Simulation summary

With r2SCAN+rVV10, we obtain for a (011) slab of Y3C (Immm, orthorhombic) (top layer half a layer of Y, then Y and C) a directionally averaged tensile surface stress of 1.0 N/m.
With LAK, we obtain for Zn5Ag (P-62m, hexagonal) a near-Fermi-level density of states (DOS, window half-width ≈ 0.2 eV) of 0.142 states/eV per atom.
With r2SCAN with spin–orbit coupling, we obtain for CoFeP (P-62m, hexagonal) a magnetic anisotropy energy density of -0.83 MJ/m³, an E_MCA of -0.083 meV per magnetic atom and a net spin magnetization of 0.76 T.
With ensemble Monte Carlo (on r2SCAN's valleys corrected by HSE06, with an input set by hand), we obtain for Al4AsP3 (P-43m, cubic) (bands: hse06, direction: fastest, kelvin: 300, field: 100, length: 50, screening: 0.0145) (remark: with an input chosen by hand) a peak electron drift velocity of 1.43 10⁷ cm/s, an electron drift velocity under an applied field of 100 kV/cm of 1.33 10⁷ cm/s and an average electron velocity over the first 50 nm at 100 kV/cm of 1.83 10⁷ cm/s.
Calculations on YBi2NpO8 (Cmmm) with HSE06 hybrid DFT yield a calculated VBM–CBM gap of 1.63 eV.
Calculations on Al3Ir2NiHf2Sc (Amm2, orthorhombic) with r2SCAN meta-GGA yield an elastic tensor component C11 of 164 GPa, an elastic tensor component C12 of 144 GPa, an elastic tensor component C13 of 154 GPa, an elastic tensor component C22 of 244 GPa, an elastic tensor component C23 of 100 GPa and an elastic tensor component C33 of 247 GPa.
Calculations on C12H8B2Br2O2 (P21/c, monoclinic) with r2SCAN+rVV10 yield an average electron effective mass of 4.00 m₀.
With r2SCAN+rVV10 shifted to the HSE06 gap, we obtain for CsTlPbS2 (C2/m) a calculated onset–gap separation (E_onset − E_gap) of 0.70 eV, a lowest photon energy with direct absorption coefficient α_dir ≥ 10 μm⁻¹ of 2.69 eV, a direct-transition absorption coefficient α(589 nm) of 0.00 per μm and an ideal solar cell efficiency η (thickness L = 0.5 μm, direct absorption) of 8.9 %.
With band alignment in G0W0 (on r2SCAN's bands), we obtain for a (001) slab of Sn3GeS8 (P2/m, monoclinic) a surface G₀W₀ ionization energy (IE) of the lowest-energy facet of 7.64 eV and a surface G0W0 electron affinity of 5.33 eV.
Calculations on Ti3Ni20P6 (R3m) with r2SCAN meta-GGA yield a G of 75 GPa and a Young modulus of 201 GPa.
With r2SCAN meta-GGA, we obtain for amorphous Zr-B-Al (31 at.% B and 19 at.% Al, balance Zr) (remark: a learned potential made the glass) a Kubo–Greenwood ρdc at 300 K of 226 micro-ohm cm.
Calculations on a (010) slab of ScPSe2S2 (P-1, triclinic) (top layer Se, then S, from the bulk band edges) with HSE06 hybrid DFT yield a surface ionization energy of 6.86 eV.